We ran derived from AMSET without the carriers' screening of phonons (r2SCAN's bands fitted to HSE06's, with spin-orbit coupling), and from the phonons' Boltzmann equation (r2SCAN+rVV10) on melilite-type strontium magnesium disilicate and found that its peak figure of merit with holes at 600 K for the lattice scaled from 300 K is 0.047. When orthorhombic BaSrMgP2 (space group Cmc2_1) is calculated with derived from AMSET without the carriers' screening of phonons (r2SCAN's bands fitted to HSE06's, with spin-orbit coupling), and from the phonons' Boltzmann equation (r2SCAN+rVV10), the peak figure of merit with holes at 600 K for the lattice scaled from 300 K is 0.17. When monoclinic CuAgP4 (space group P2_1/c) (temperature: 300) is calculated with derived from AMSET without the carriers' screening of phonons (r2SCAN's bands fitted to HSE06's, with spin-orbit coupling), and from the phonons' Boltzmann equation (r2SCAN), the peak figure of merit with holes at 600 K for the lattice scaled from 300 K is 2.21. We ran derived from AMSET without the carriers' screening of phonons (r2SCAN's bands fitted to HSE06's, with spin-orbit coupling), and from the phonons' Boltzmann equation (r2SCAN) on chalcopyrite lithium gallium telluride (space group I-42d) and found that its peak figure of merit with holes at 600 K for the lattice scaled from 300 K is 0.187.